DFT results

With r2SCAN, we obtain for calcium diselenite (CaSe2O5) in Pbcn (at 300 K) a frequency ω at which the normalized cumulative κ_L of 100 nm grains reaches 50% of 49 1/cm and a frequency ω at which the normalized cumulative κ_L of 100 nm grains reaches 90% of 271 1/cm.
With r2SCAN, we obtain for MoSBr in F-43m (at 300 K) a frequency ω at which the normalized cumulative κ_L of 100 nm grains reaches 50% of 59 1/cm and a frequency ω at which the normalized cumulative κ_L of 100 nm grains reaches 90% of 106 1/cm.